Computed values

We ran HSE06+D3 on CaH2 (No. 194) and found that its unit cell volume (6 atoms) is 73.44 Å³.
When Ti2CuZn3 (No. 166) is calculated with DFT-r2SCAN, the unit cell volume (hexagonal axes) is 258.9 Å³ and the number of atoms in the cell is 18.